DFT results

SrYAgBr6 (P-31c) by r2SCAN+rVV10 → energy above the ground-state hull 32 meV/atom, cohesive energy (E_coh) 3.86 eV atom⁻¹, ρ 4.33 g/cm3
Ba3La2UAs6 (C2/m) by r2SCAN+rVV10 → energy above the ground-state hull 41 meV/atom, cohesive energy (E_coh) 4.71 eV atom⁻¹, ρ 6.08 g/cm3, energy of formation including the spin-orbit interaction -1.441 eV atom⁻¹
K2PaPuO6 (P4/mmm) by r2SCAN+U → energy above the ground-state hull 15 meV/atom, ρ 6.73 g/cm3
SrGd2O4 (Fd-3m) by r2SCAN → energy above the ground-state hull 26 meV/atom, cohesive energy (E_coh) 6.51 eV atom⁻¹, ρ 6.36 g/cm3
CuNiFe4O8 (C2/m) by r2SCAN+U → energy above the ground-state hull 20 meV/atom, ρ 5.36 g/cm3; vs lab value: Cu0.5Ni0.5Fe2O4 (alloy, spinel, Fd-3m): density 5.36 g/cm³ (ceramic, 298 K, X-ray density, X-ray diffraction)
barium pyroborate (Immm) by r2SCAN → energy above the ground-state hull 87 meV/atom, cohesive energy (E_coh) 6.30 eV atom⁻¹, ρ 3.87 g/cm3
Cs3NdMo3O12 (Pnma) by r2SCAN (remark: 4f levels left out) → energy above the ground-state hull 3 meV/atom, ρ 4.43 g/cm3
ScSnF7 (P21) by r2SCAN → energy above the ground-state hull 5 meV/atom, cohesive energy (E_coh) 4.87 eV atom⁻¹, ρ 4.15 g/cm3, energy of formation including the spin-orbit interaction -3.374 eV atom⁻¹